Computed values

Task: estimate the PET-OMat-S (machine-learned potential) result for Ti2ZrMoC4 in C2/m, no. 12.
Answer: unit-cell volume 173.8 Å³ and number of atoms in the cell 16

Q: What does r2SCAN give for TiMo6Mn in I4/mmm, no. 139?
A: The cell volume (Z = 2) is 243.7 Å³.